First-principles data

rhombohedral La₃Rh₇Cu₂ (space group R3̄m) / DFT-r2SCAN / plasma frequency 2.84 eV / rms Fermi velocity 2.91 ×10⁵ m/s / resistivity times mean free path 19.1 ×10⁻¹⁶ Ω m² / lowest plasma frequency 1.79 eV / highest plasma frequency 3.24 eV / resistivity times mean free path along best axis 15.1 ×10⁻¹⁶ Ω m²
cubic Sc₄FeGa₁₂ (space group Im3̄m) / DFT-r2SCAN / field gradient Vzz (Sc) 1.38 ×10²¹ V/m² / field gradient's asymmetry (Sc) 0.00 / quadrupole coupling size (Sc) 7.36 MHz / highest NQR line (Sc) 1.58 MHz / field gradient Vzz (Fe) 0.00 ×10²¹ V/m²
trigonal Cs₃KCd₂Br₈ (space group P3̄m1) / r2SCAN+rVV10 shifted to the HSE06 gap / refractive index at long wavelengths 1.70 / electronic permittivity 2.88 / refractive index at 589 nm 1.73 / birefringence at long wavelengths 0.053 / birefringence at 589 nm 0.057 / Abbe number 31
orthorhombic Cd₂HgSTe₂ (space group Imm2) / MACE-MPA-0 (machine-learned potential) / lowest optical phonon at the zone centre (negative if imaginary) 24.42 cm⁻¹